At the r²SCAN+rVV10 level, Pm-3m YAg(110) on P-3m1 CaCd2Sb2(0001) shows a shortest distance across the interface of 2.67 Å and an interfacial dipole shift of -0.49 eV.